Simulation summary

r2SCAN+U gives Rb2Ni3InF12 (space group R-3m) an occupation n_4p per Rb atom of 6.0, a Rb 4p-band center vs. EF (occupied states) of -8.76 eV, an occupation n_3d per Ni atom of 8.0, a Ni 3d-band center vs. EF (occupied states) of -2.35 eV, an occupation n_5s per In atom of 0.4 and an In 5s-band center vs. EF (occupied states) of -5.77 eV.

r2SCAN+rVV10 predicts that cubic Na (110)/hexagonal Ho (10-11), coincidence cell 2 has an ideal work of separation (W_sep) of 1.00 J m⁻², a minimum distance across the interface d_min of 3.43 angstrom and a work function difference (Na minus Ho) of -0.380 eV.